DFT results

formula, symmetry, case, functional, remark, result, lab value
monoclinic ordered Ca₂MgTe₂.₅S₀.₅, C2/m, -, r2SCAN+D3(BJ)-ATM, doubtful: it includes the strain energy of another functional's geometry, heat of formation -1.7 eV atom⁻¹, -
MnNi, Cmmm, -, PET-OMat-S (machine-learned potential), -, lowest q = 0 optical phonon frequency ν_opt (minus sign if imaginary) 145.5 cm^-1, -
monoclinic Na₄Pd(PO₄)₂, C2/m, -, r2SCAN shifted to the HSE06 gap, -, static refractive index n(0) 1.64; electronic part of the relative permittivity (εel) 2.69; refractive index at 589 nm 1.66; birefringence in the long-wavelength limit 0.192; birefringence value (Δn) at λ = 589 nm 0.218; Abbe no. 37, -
LaCuSb2O5, P21, no spin, r2SCAN+rVV10, -, V/N 15 Å³ per atom, -
orthorhombic TiAuSi, Pnma, -, DFT (r2SCAN), -, average interband ε₂ between 800 and 2500 nm 26, -
K₂HgO₂(110)/YSF(0001), -, -, r2SCAN+rVV10, -, work of separation 0.74 J m-2; shortest distance across the interface 2.12 Å; interfacial dipole shift -1.95 eV, -
orthorhombic SrPtZn₂Ga, Imm2, -, DFT (r2SCAN), -, heat of formation -0.5 eV atom⁻¹, -
monoclinic K₂Ag₄S₃, C2/m, -, HSE06 + spin-orbit coupling, -, Seebeck coefficient along the most conductive principal axis at 600 K without doping 311 μV K⁻¹; Seebeck coefficient along the most conductive principal axis at 900 K without doping 264 μV K⁻¹; thermoelectric power of the undoped crystal along its second-best conducting axis at 600 K -474 μV K⁻¹; thermoelectric power of the undoped crystal along its second-best conducting axis at 900 K -357 μV K⁻¹; undoped Seebeck coefficient along the third-best conducting direction at 600 K -721 μV K⁻¹; undoped Seebeck coefficient along the third-best conducting direction at 900 K -533 μV K⁻¹, -
triclinic C₁₈H₄Cl₄As₄S₄, P-1, -1.5% uniaxial strain along [001], HSE06+D3(BJ), -, calculated Eg 1.5 eV, -
cubic Sn₃As₄, P-43m, free holes, r2SCAN + spin-orbit coupling, "The undoped crystal's own electrons and holes change the coefficient by 10 μV/K or more up to 10¹⁹ per cm³ at 900 K, and the second set's often at heavier doping and lower temperature too. Those values hang on the gap, and on giving electrons and holes the same relaxation time. r2SCAN usually makes a gap too narrow. HSE06 gives these bands a gap of 1.09 eV", max. power factor/τ (T = 300 K) 30 ×10¹⁰ W/(m K² s); max. power factor/τ (T = 600 K) 65 ×10¹⁰ W/(m K² s); max. power factor/τ (T = 900 K) 110 ×10¹⁰ W/(m K² s), -
rhombohedral CoBO₃, R-3c, "C replacing O, in equilibrium with the phases into which the crystal would decompose", r2SCAN with HSE06 band edges, further charges may be stable, charge-state 0 formation energy (EF at the VB maximum) 7.33 eV, -
Na2PdP2O7, C2/c, "N on O's site, site 4e at 0 0.53 0.25, in the growth that favours it most", r2SCAN with HSE06 band edges, further charges may be stable, charge-state 0 formation energy (EF at the VB maximum) 3.92 eV; charge-state -1 formation energy (EF at the VB maximum) 5.76 eV, -
rhombohedral CaMgSe₂, R-3m, "La replacing Ca, in the growth that favours it most", r2SCAN with HSE06 band edges, further charges may be stable, formation energy with the Fermi level at midgap -0.25 eV, -
tetragonal K₂Pa₂O₅F₂, I4/mmm, -, r2SCAN shifted to the HSE06 gap, -, refractive index for 589 nm light polarised normal to the c axis 1.80; c-axis refractive index at 589 nm 1.71, -
cubic PrFe₄P₁₂, Im-3, -, revPBE+D3, -, heat of formation -0.8 eV atom⁻¹, -
triclinic Lu₄Zr₃O₁₂, P1, "Nb replacing Zr, site 1a at 0.39 0.69 0.86", hybrid DFT (HSE06), further charges may be stable, (+/0) level relative to the valence band maximum 3.89 eV; (+/0) level's depth below the conduction band minimum 2.07 eV; (0/-) level relative to the valence band maximum 4.89 eV; (0/-) level's depth below the conduction band minimum 1.07 eV; (-/3-) level relative to the valence band maximum 5.41 eV; (-/3-) level's depth below the conduction band minimum 0.54 eV, -
Lu2Co2Al, Immm, -, DFT (r2SCAN), -, magnetization M 0.0 μB per atom, -
monoclinic BaGdCl₅, C2/c, -, r2SCAN+rVV10, -, effective hole mass along a direction 19° from the a axis 0.79 m₀; hole effective mass at 19° from the normal to the ab plane 1.8 m₀; hole effective mass along the b axis 4.1 m₀, -
orthorhombic ordered Hg₀.₅Cd₀.₅Te, Pmn2₁, "(010) surface plane, half a plane of HgTe termination above HgTe, from the bulk band edges", r2SCAN+rVV10, -, surface ionization energy 5.2 eV, -
D0a MoNi₃, -, -, DFT (r2SCAN), -, resistivity at 300 K with current parallel to a 46 μΩ-cm; ρb(300 K) 9.9 μΩ-cm; resistivity parallel to c at 300 K 61 μΩ-cm, -
Mg3P2, P42/nmc, -, DFT (r2SCAN), -, convex hull distance ΔE_hull 24 meV per atom; energy of cohesion 3.18 eV atom⁻¹; D_calc 2.06 g/cm³, "Mg3P2 (Mn2O3 type, Ia-3): density 2.058 g/cm³ (X-ray)"
KTiON, Pca21, -, r2SCANh, -, heat of formation -2.0 eV atom⁻¹, -
hexagonal BaNbB₄, P6/mmm, -, DFT (PBEsol), -, lowest q = 0 optical phonon frequency ν_opt (minus sign if imaginary) 112.0 cm^-1, -
tetragonal Sc₂IrPd₃Sn₄, P-4m2, -, DFT (r2SCAN), -, L* 79; colour parameter a* 1; CIELAB b* 2; CIELAB chroma C* 2, -
TaRu2Al3, P4mm, -, DFT (PBEsol), -, B0 193 GPa, -
Ta2Fe3Co, P63/mmc, -, r2SCAN + spin-orbit coupling, -, Fe orbital magnetic moment (spin quantization axis along c) 0.046 μB; Co orbital magnetic moment (spin quantization axis along c) 0.149 μB; orbital magnetic moment of tantalum with spins along the a axis -0.007 μB; orbital magnetic moment of iron with spins along the a axis 0.071 μB; orbital magnetic moment of cobalt with spins along the a axis 0.106 μB, -
hexagonal MgNi₃Ga₂, P6₃/mmc, -, DFT (r2SCAN), -, heat of formation -0.4 eV atom⁻¹, -
HoP, Fm-3m, -, hybrid DFT (HSE06), -, Seebeck coefficient S of the undoped material at 300 K -5 μV K⁻¹; Seebeck coefficient S of the undoped material at 600 K -10 μV K⁻¹; Seebeck coefficient S of the undoped material at 900 K -13 μV K⁻¹, -
CrAg2, I4/mmm, -, hybrid DFT (HSE06), -, calculated Eg 0.0 eV, -
hexagonal Pt₂PbSn, P-6m2, interstitial H atom, DFT (r2SCAN), -, binding energy of a single interstitial H atom -0.77 eV; change in cell volume induced by one extra hydrogen atom 7.1 Å^3; change in total magnetic moment of the cell on adding one H atom 0.00 μB, -
orthorhombic LiZn₂Be₂AlS₆, Pna2₁, -, "r2SCAN, averaged at 300 K, over all directions", -, average effective mass of holes 1.47 m₀, -
triclinic Sr₂BiV₃O₁₁, P-1, -, DFT (r2SCAN), -, C11 140 GPa; C12 37.9 GPa; C13 47.3 GPa; C22 128 GPa; C23 44.4 GPa; C33 107 GPa, -